Computed values

crystal & space group & method & result \\
\hline
1T-HfTe2 & P-3m1 & LDA & cell volume V 82.10 Å³; number of formula units Z 1; volume per atom 27.37 Å³ \\
orthorhombic Ge5SnSe4Te2 & Pmm2 & LDA & unit cell volume 284.9 Å³; number of formula units Z 1; volume per atom 23.74 Å³ \\
rhombohedral La2FeRhO6 & R-3 & r2SCAN & cell volume (hexagonal axes) 366.5 Å³; number of formula units Z 3 \\
Tc2Os7C & P63/mmc & r2SCAN & cell volume V 263.6 Å³; number of atoms in the cell 20; volume per atom 13.18 Å³ \\